Simulation summary

compound & symmetry & functional & remark & result \\
\hline
In5P2As3 & Imm2, #44 & GFN1-xTB (tight binding) & - & unit cell volume 548.0 Å³; number of formula units Z 2 \\
HfZrTiN3 & P3m1 & DFT (r2SCAN) & - & unit cell volume (6 atoms) 66.51 Å³; volume per atom 11.09 Å³ \\
GaAl3P4 & Pm, #6 & PET-MAD-S 1.6 (machine-learned potential) & - & unit cell volume 164.1 Å³; number of formula units Z 1; volume per atom 20.52 Å³ \\
MgH2F4 & R-3, #148 & r²SCAN+rVV10 & - & unit cell volume (hexagonal axes, Z = 9) 598.5 Å³ \\
Ni3Mn & Pmmn, #59 & DFT (PBEsol) & - & unit cell volume (8 atoms) 86.16 Å³ \\
orthorhombic cobalt ditelluride & - & DFT (LDA) & - & unit cell volume 124.5 Å³; number of formula units Z 2 \\
Mn4Ni3Cu3Si2 & P-6m2 & DFT (r2SCAN) & - & unit cell volume (36 atoms) 445.7 Å³; volume per atom 12.38 Å³ \\
θ-Fe4Al13 & C2/m & PBE+D3 & - & unit cell volume (102 atoms) 1418 Å³; volume per atom 13.90 Å³ \\
InGaN2 & Cm & PET-OMat-S (machine-learned potential) & - & unit cell volume (16 atoms) 221.3 Å³; volume per atom 13.83 Å³ \\
PbCs2O3 & Cmc2_1, #36 & DFT (PBE) & - & unit cell volume (24 atoms) 565.4 Å³ \\
AlB3PSbAs2 & Cm, #8 & DFT (r2SCAN) & - & unit cell volume (Z = 4) 529.3 Å³ \\
RuSi & P63/mmc & TPSS & - & unit cell volume (Z = 2) 67.36 Å³ \\
AcLiOBr2 & P4/nmm, #129 & DFT (r2SCAN) & - & unit cell volume 235.5 Å³; number of atoms in the cell 10; volume per atom 23.55 Å³ \\
ZnHgMgTe3 & Cm, #8 & PET-OMAD-S (machine-learned potential) & - & unit cell volume (Z = 2) 382.3 Å³ \\
zinc-blende GaSb & F-43m & MS2 & - & unit cell volume 230.4 Å³; number of atoms in the cell 8 \\
B2 RuZr & Pm-3m & PET-OMat-S (machine-learned potential) & - & unit cell volume (Z = 1) 34.99 Å³ \\
C20H14N2O2 & P2_1/c, #14 & r²SCAN+rVV10 & - & unit cell volume (Z = 2) 725.8 Å³; volume per atom 9.550 Å³ \\
Zn2CdMgO4 & Pm, #6 & DFT (PBEsol) & - & unit cell volume 107.7 Å³; number of atoms in the cell 8 \\
matlockite-type bismuth oxychloride & - & hybrid DFT (HSE06) & - & unit cell volume (Z = 2) 119.2 Å³ \\
CoZn & Pmmn & SCAN+rVV10 & doubtful: it relaxed to a cell whose proportions differ from the given one's by over 8% & unit cell volume (4 atoms) 47.86 Å³ \\
La2CeTbN4 & P2/m & DFT (r2SCAN) & - & unit cell volume (Z = 1) 134.7 Å³ \\
ScGeNO2 & Imma & DFT (r2SCAN) & - & unit cell volume 200.0 Å³; number of atoms in the cell 20 \\
Ga3Al4B3P8As2 & Cm, #8 & MACE-MPA-0 (machine-learned potential) & - & unit cell volume 735.2 Å³; number of formula units Z 2 \\
Cd5MgTe5Se & Cm, #8 & DFT (PBE) & - & unit cell volume 834.1 Å³; number of atoms in the cell 24; volume per atom 34.75 Å³ \\
Ga2InAs3 & C2, #5 & DFT (r2SCAN) & - & unit cell volume (24 atoms) 588.8 Å³ \\
Sc5Si4 & P41212 & DFT (r2SCAN) & - & unit cell volume 681.5 Å³; number of atoms in the cell 36; volume per atom 18.93 Å³ \\
LiPbInO4 & Imma & DFT (r2SCAN) & - & unit cell volume (Z = 4) 379.4 Å³ \\
Ga2CdRh2La3 & Amm2, #38 & hybrid DFT (HSE06) & - & unit cell volume 387.2 Å³; number of atoms in the cell 16; volume per atom 24.20 Å³ \\
Cu3Co & Fm-3m, #225 & DFT (PBE) & - & unit cell volume (Z = 4) 188.8 Å³ \\
Hg2Zn2SeTe3 & P3m1, #156 & DFT (r2SCAN) & - & unit cell volume 244.7 Å³; number of formula units Z 1 \\
In3PBi2 & P4/mmm, #123 & DFT (r2SCAN) & - & unit cell volume (Z = 1) 157.2 Å³ \\
GaCaSr & C2/m, #12 & DFT (r2SCAN) & - & unit cell volume (Z = 4) 402.0 Å³; volume per atom 33.50 Å³ \\